Computed values

At the DFT-PBEsol level, MgGeZn₂O₄ in I4̄2m shows a unit-cell volume of 203.7 Å³ and a number of atoms in the cell of 16.